DFT results

We ran DFT-r2SCAN on Mg4MnAu5 (space group P4/mmm) and found that its elastic tensor component C11 is 119 GPa, its elastic tensor component C12 is 86.2 GPa, its elastic tensor component C13 is 86.8 GPa, its elastic tensor component C33 is 117 GPa, its elastic tensor component C44 is 58.9 GPa and its elastic tensor component C66 is 59.4 GPa.

When Y2O2(SeO4) (space group I41/acd) is calculated with DFT-r2SCAN, the elastic tensor component C11 is 209 GPa, the elastic tensor component C12 is 78.2 GPa, the elastic tensor component C13 is 81.4 GPa, the elastic tensor component C33 is 241 GPa, the elastic tensor component C44 is 47.2 GPa and the elastic tensor component C66 is 64.8 GPa.

When CdSb6S8I4 (space group P-1) is calculated with r2SCAN+rVV10, the elastic tensor component C11 is 32.7 GPa, the elastic tensor component C12 is 11.3 GPa, the elastic tensor component C13 is 15.8 GPa, the elastic tensor component C22 is 45.5 GPa, the elastic tensor component C23 is 8.7 GPa and the elastic tensor component C33 is 41.7 GPa.

When manganese metal (space group C2/m) is calculated with DFT-r2SCAN, the elastic tensor component C44 is 58.2 GPa, the elastic tensor component C55 is 43.9 GPa, the elastic tensor component C66 is 61.5 GPa, the elastic tensor component C15 is -23.1 GPa, the elastic tensor component C25 is 39.3 GPa and the elastic tensor component C35 is -10.5 GPa.

When BaBS3 (space group P1) is calculated with r2SCAN+rVV10, the elastic tensor component C45 is 0.5 GPa, the elastic tensor component C46 is -3.0 GPa and the elastic tensor component C56 is 6.4 GPa.

We ran DFT-r2SCAN on Zr2MoGa (space group P4/mmm) and found that its elastic tensor component C11 is 219 GPa, its elastic tensor component C12 is 104 GPa, its elastic tensor component C13 is 92.9 GPa, its elastic tensor component C33 is 185 GPa, its elastic tensor component C44 is 40.2 GPa and its elastic tensor component C66 is 53.5 GPa.

We ran DFT-r2SCAN on MgTaNbO6 (space group P-31c) and found that its elastic tensor component C11 is 320 GPa, its elastic tensor component C12 is 150 GPa, its elastic tensor component C13 is 61.8 GPa, its elastic tensor component C33 is 160 GPa, its elastic tensor component C44 is 53.2 GPa and its elastic tensor component C15 is -10.0 GPa.

When Cu2B2Se3S (space group C2) is calculated with DFT-r2SCAN, the elastic tensor component C46 is -3.3 GPa.

We ran DFT-r2SCAN on Fe2Pt9Zn (space group P4/mmm) and found that its elastic tensor component C11 is 336 GPa, its elastic tensor component C12 is 199 GPa, its elastic tensor component C13 is 201 GPa, its elastic tensor component C33 is 333 GPa, its elastic tensor component C44 is 113 GPa and its elastic tensor component C66 is 117 GPa.

When Ta4FeAl (space group P4/mcc) is calculated with DFT-r2SCAN, the elastic tensor component C11 is 311 GPa, the elastic tensor component C12 is 146 GPa, the elastic tensor component C13 is 115 GPa, the elastic tensor component C33 is 366 GPa, the elastic tensor component C44 is 112 GPa and the elastic tensor component C66 is 105 GPa.

We ran DFT-r2SCAN on VCoAl (space group Cmcm) and found that its elastic tensor component C44 is 108 GPa, its elastic tensor component C55 is 105 GPa and its elastic tensor component C66 is 137 GPa.

We ran r2SCAN+rVV10 on Cu(IO3)2·2H2O (space group P21/c) and found that its elastic tensor component C46 is -3.4 GPa.

We ran r2SCAN+rVV10 on BaZnMnTe3 (space group Cmcm) and found that its elastic tensor component C11 is 80.1 GPa, its elastic tensor component C12 is 27.1 GPa, its elastic tensor component C13 is 20.7 GPa, its elastic tensor component C22 is 54.5 GPa, its elastic tensor component C23 is 21.7 GPa and its elastic tensor component C33 is 60.2 GPa.

When Hf3IrAl3Si2 (space group P-62m) is calculated with DFT-r2SCAN, the elastic tensor component C11 is 201 GPa, the elastic tensor component C12 is 108 GPa, the elastic tensor component C13 is 119 GPa, the elastic tensor component C33 is 260 GPa and the elastic tensor component C44 is 101 GPa.

We ran DFT-r2SCAN on NaNd(SO4)2 (space group P-1) and found that its elastic tensor component C44 is 18.9 GPa, its elastic tensor component C55 is 27.3 GPa, its elastic tensor component C66 is 30.7 GPa, its elastic tensor component C14 is 4.9 GPa, its elastic tensor component C15 is 5.1 GPa and its elastic tensor component C16 is 6.6 GPa.

We ran DFT-r2SCAN on Sc5Ir6In (space group Immm) and found that its elastic tensor component C11 is 306 GPa, its elastic tensor component C12 is 138 GPa, its elastic tensor component C13 is 111 GPa, its elastic tensor component C22 is 277 GPa, its elastic tensor component C23 is 137 GPa and its elastic tensor component C33 is 305 GPa.